Q: What does DFT-HSE06 give for Zn2Pt3O8 (C2/m)?
A: The electronic part of the relative permittivity (εel) is 5.55, the optical index n is 2.35, the optical anisotropy Δn is 0.496, the sub-bandgap reflectance is 0.163 and the electronic part of the polarisability (αel) is 21.6 Å³ per formula unit.

Task: estimate the r2SCAN+U and HSE06 result for FeZrF6 (Immm) (remark: has imaginary modes).
Answer: electronic part of the relative permittivity (εel) 2.05, ε0 − ε∞ 3.81, optical index n 1.43, optical anisotropy Δn 0.010, sub-bandgap reflectance 0.031 and electronic part of the polarisability (αel) 8.39 Å³ per formula unit

Q: What does r2SCAN and r2SCAN+rVV10 give for C12H12F4O8Zn (P-1)?
A: The electronic part of the relative permittivity (εel) is 2.49, the ε0 − ε∞ is 1.06, the optical index n is 1.58, the optical anisotropy Δn is 0.210, the sub-bandgap reflectance is 0.050 and the electronic part of the polarisability (αel) is 28.0 Å³ per formula unit.

Q: What does DFT-HSE06 give for BiSF (Pnma)?
A: The electronic part of the relative permittivity (εel) is 7.68, the optical index n is 2.77, the optical anisotropy Δn is 0.192, the sub-bandgap reflectance is 0.221 and the electronic part of the polarisability (αel) is 9.22 Å³ per formula unit.

Q: What does DFT-r2SCAN give for BaZr3O4F6 (Fm-3m)?
A: The electronic part of the relative permittivity (εel) is 3.54, the ε0 − ε∞ is 12.2, the optical index n is 1.88, the optical anisotropy Δn is 0.000, the sub-bandgap reflectance is 0.094 and the electronic part of the polarisability (αel) is 18.4 Å³ per formula unit.

Task: estimate the DFT-HSE06 result for ZnCrN2 (Pna21).
Answer: electronic part of the relative permittivity (εel) 10.9, optical index n 3.31, optical anisotropy Δn 0.458, sub-bandgap reflectance 0.287 and electronic part of the polarisability (αel) 8.25 Å³ per formula unit

Q: What does r2SCAN and HSE06 give for Mg2ScCr3S8 (R-3m)?
A: The electronic part of the relative permittivity (εel) is 6.24, the ε0 − ε∞ is 4.34, the optical index n is 2.50, the optical anisotropy Δn is 0.090, the sub-bandgap reflectance is 0.183 and the electronic part of the polarisability (αel) is 41.5 Å³ per formula unit.

Task: estimate the DFT-HSE06 result for Cs4KLiGa2F12 (R-3m).
Answer: electronic part of the relative permittivity (εel) 2.15, optical index n 1.47, optical anisotropy Δn 0.006, sub-bandgap reflectance 0.036 and electronic part of the polarisability (αel) 23.3 Å³ per formula unit

Q: What does r2SCAN and HSE06 give for Lu2CuB4O10 (P21/c)?
A: The electronic part of the relative permittivity (εel) is 3.48, the ε0 − ε∞ is 6.50, the optical index n is 1.87, the optical anisotropy Δn is 0.053, the sub-bandgap reflectance is 0.091 and the electronic part of the polarisability (αel) is 16.2 Å³ per formula unit.

Q: What does DFT-HSE06 give for TiCoRuAl (F-43m)?
A: The electronic part of the relative permittivity (εel) is 29.1, the optical index n is 5.40, the optical anisotropy Δn is 0.000, the sub-bandgap reflectance is 0.472 and the electronic part of the polarisability (αel) is 11.2 Å³ per formula unit.

Q: What does r2SCAN and r2SCAN+rVV10 give for tetraindium triselenide (Pnnm)?
A: The electronic part of the relative permittivity (εel) is 13.0, the ε0 − ε∞ is 14.3, the optical index n is 3.60, the optical anisotropy Δn is 0.626, the sub-bandgap reflectance is 0.320 and the electronic part of the polarisability (αel) is 37.0 Å³ per formula unit.

Q: What does DFT-r2SCAN give for LaOS (Cmce)?
A: The electronic part of the relative permittivity (εel) is 5.33, the ε0 − ε∞ is 9.95, the optical index n is 2.31, the optical anisotropy Δn is 0.235, the sub-bandgap reflectance is 0.157 and the electronic part of the polarisability (αel) is 8.28 Å³ per formula unit.